Calculated properties

DFT (r2SCAN) predicts that Ga$_{2}$PtPdCa (I-4m2) has a σ$_{abs}$/V for a small spherical nanoparticle in water at λ = 400–700 nm of 31 μm²/μm³ and a σ$_{abs}$/V for a small spherical nanoparticle in water at λ = 700–1350 nm of 4.2 μm²/μm³.
DFT (r2SCAN) gives In$_{12}$La$_{3}$Ca (P4/mmm) a Ca-site V$_{zz}$ of -0.15 ×10²¹ V/m², a (V$_{xx}$ − V$_{yy}$)/V$_{zz}$ at the Ca site of 0.00, an absolute value of the nuclear quadrupole coupling constant of calcium of 0.152 MHz and a highest-frequency Ca NQR line of 0.033 MHz.
hybrid DFT (HSE06) predicts that C$_{7}$H$_{5}$O$_{2}$Cl (P2$_{1}$) has a theoretical band gap E$_{g}$ of 3.45 eV.
TPSS gives Co2Pt2CuAl (P4mm) a total magnetic moment per atom of 0.56 μB/atom.
MS-PBEl gives Al3Ga2N3As2 (C2) an electron effective mass m* of 0.14 m_e.
r²SCAN shifted to the HSE06 gap gives Sr$_{2}$GeO$_{4}$ (Pnma) a n$_{∞}$ of 1.78, an electronic contribution to the dielectric constant of 3.15, a refractive index at a wavelength of 589 nm of 1.80, a birefringence in the long-wavelength limit of 0.047, a Δn(589 nm) of 0.049 and an Abbe no. of 49.
DFT (r2SCAN) gives GaAu$_{3}$Sr$_{2}$ (Pmm2) an average volume per atom of 25.3 Å3/atom.
DFT (r2SCAN) predicts that Zn$_{2}$AuBaP (I4mm) has a reflectivity for light of wavelength 450 nm of 44 %, a reflectivity for light of wavelength 550 nm of 42 %, a reflectivity for light of wavelength 633 nm of 42 % and a reflectivity for light of wavelength 650 nm of 41 %.
r²SCAN with HSE06 band edges predicts that interstitial La in La$_{2}$Si$_{2}$O$_{7}$ (P1) has a (2+/3+) thermodynamic transition level above the valence band edge of 4.48 eV and a (2+/3+) thermodynamic transition level below the conduction band edge of 1.68 eV.
hybrid DFT (HSE06) predicts that Br interstitial migration in Ga$_{2}$O$_{3}$ (C2/m) (β-phase, singly positive) has an E$_{mig}$ along [0 1 0] of 0.20 eV.
r²SCAN+rVV10 gives TiAg$_{3}$F$_{7}$ (R3m) (ε_[11-20] = +1%, uniaxial) an average volume per atom of 13.0 Å3/atom.
r²SCAN+D3(BJ) gives Ga$_{5}$AlTe$_{6}$ (Cm) a theoretical band gap E$_{g}$ of 1.30 eV.
DFT (r2SCAN) predicts that La3CoC4 (C2/m) has a Co-site V$_{zz}$ of -6.87 ×10²¹ V/m², a (V$_{xx}$ − V$_{yy}$)/V$_{zz}$ at the Co site of 0.32, an absolute value of the nuclear quadrupole coupling constant of cobalt of 69.8 MHz and a highest-frequency Co NQR line of 14.8 MHz.
DFT (r2SCAN) gives NiCoSi$_{4}$ (201) (P4/mmm) (NM calculation) a surface energy γ of 1.71 J m-2.
DFT (r2SCAN) predicts that Pd$_{9}$ScTe$_{2}$ (P4/mmm) has a perceptual lightness L* of 80, a color coordinate a* of 0.00, a yellowness (b*) of 2 and a C* (CIELAB color) of 2.
r²SCAN+U gives Ga$_{4}$FeMgO$_{8}$ (Cm) an energy above the convex hull of 46 meV atom⁻¹ and a calculated density of 5.54 g/cm3.
DFT (r2SCAN) gives IrSrGe$_{2}$ (Cmcm) a Sr-site V$_{zz}$ of -6.50 ×10²¹ V/m², a (V$_{xx}$ − V$_{yy}$)/V$_{zz}$ at the Sr site of 0.74, an absolute value of the nuclear quadrupole coupling constant of strontium of 48.0 MHz, a highest-frequency Sr NQR line of 7.62 MHz, a Ge-site V$_{zz}$ of 7.42 ×10²¹ V/m² and a (V$_{xx}$ − V$_{yy}$)/V$_{zz}$ at the Ge site of 0.53.
DFT (r2SCAN) gives the Au_Ge + Ge_Au antisite pair in Au$_{3}$BaGe (P4/nmm) (charge: 0) a formation energy of a pair of neighbouring anti-site defects of 0.25 eV.
hybrid DFT (HSE06) predicts that ZnMg$_{2}$LaP$_{3}$ (P6$_{3}$/mmc) has a theoretical lowest direct bandgap of 2.01 eV.
HSE06+D3(BJ) gives C$_{20}$H$_{19}$NO$_{4}$ (P-1) (-1.2% (010) biaxial strain) (remark: doubtful) a m$_{h}$* (harmonic average over directions) of 3.992 m_e.
r²SCAN with HSE06 band edges predicts that a Sn vacancy in pyrochlore Sn$_{2}$Lu$_{2}$O$_{7}$ (growth conditions giving the lowest defect formation energy) has a formation energy at the VBM for charge state -4 of 15.07 eV.
DFT (LDA) gives the (100) surface of LaNb2Al4 (I4/mmm) (14.0 Å film) a work function Φ of 4.36 eV.
DFT (r2SCAN) gives Cu$_{3}$PdLa$_{2}$As$_{4}$ (P-4m2) a DOS at E$_{F}$ of 0.28 per eV per atom.
PET-OMat-S (machine-learned potential) gives AgCoRhF6 (P312) a lowest ω$_{opt}$(Γ) (< 0 if imaginary) of 86.56 1/cm.
DFT (r2SCAN) predicts that BiY$_{2}$O$_{2}$ (I4/mmm) (ε_[100] = +3.6%, uniaxial) (remark: doubtful) has a strain energy E$_{s}$ of 5.612 meV atom⁻¹.
rev-vdW-DF2 predicts that AgCd (P4/nmm) has a mean density of states in a window of roughly ±0.2 eV centred on E$_{F}$ of 0.260 states/eV per atom and a mean magnitude of the group velocity on the Fermi surface of 12.74 10⁵ m/s.
r²SCAN+rVV10 predicts that melt-quenched amorphous Ge$_{38}$Se$_{37}$Sb$_{25}$ (remark: a learned potential made the glass) has a harmonic phonon specific heat at 500 K of 0.281 J g⁻¹ K⁻¹ and a harmonic phonon specific heat at 600 K of 0.283 J g⁻¹ K⁻¹.
DFT (r2SCAN) gives Al$_{3}$AuCa$_{2}$ (P6$_{3}$/mmc) a bulk resistivity times mean free path along the axis where the product is largest of 32.6 ×10⁻¹⁶ Ω m².
r²SCAN+rVV10 gives TiHfSe$_{3}$ (P2$_{1}$/m) a calculated density of 7.07 g/cm3, an energy above the convex hull of competing phases of 29 meV atom⁻¹, a cohesive energy (E$_{coh}$) of 5.37 eV/atom and a density of states at the Fermi level of 0.12 per eV per atom.
DFT-PBEsol predicts that MnW$_{2}$B$_{2}$ (P4/mbm) has a current-weighted MFP at 300 K of 6.0 nm and a magnitude of the current spin polarization of 0.0 %.
r²SCAN+rVV10 shifted to the HSE06 gap predicts that ScSbTe$_{3}$ (Pnma) has a refractive index along the a axis at 589 nm of 4.23, an index of refraction along b at a wavelength of 589 nm of 5.26 and a n$_{c}$(589 nm) of 4.96.
r²SCAN+rVV10 predicts that Cs$_{3}$As$_{2}$Br$_{9}$ (P-3m1) has a m$_{e}$* (DOS) of 0.42 m_e, a N$_{C}$ (300 K) of 6.9e+18 cm^-3, a ΔE to next CB of 0.62 eV, an effective mass of holes of 1.1 m_e, a density of states effective mass of holes of 2.6 m_e and an effective density of states in the valence band at 300 K of 1.1e+20 cm^-3.